Calculated properties

At the HSE06 + SOC level, HgAsP (R3m, #160) shows a undoped Seebeck coefficient (600 K) of -214 μV/K and a undoped Seebeck coefficient (900 K) of -163 μV/K.